r2SCAN+rVV10 predicts that C$_{14}$H$_{16}$N$_2$O$_2$S in P$\bar{1}$ has a compression modulus of 14 GPa. DFT-r2SCAN predicts that Ba7In2Se6F8 in C2/m has an average Bader charge of Ba of 1.62 e, an average Bader charge of In of 1.08 e, an average Bader charge of Se of -1.11 e and an average Bader charge of F of -0.85 e. DFT-HSE06 predicts that ZnGaPO$_4$F$_2$ in Pna2$_1$ has a calculated band-gap energy of 6.00 eV. r2SCAN+rVV10 gives CuC$_4$N$_{10}$H$_{10}$Br$_2$ in P$\bar{1}$ a compression modulus of 19 GPa.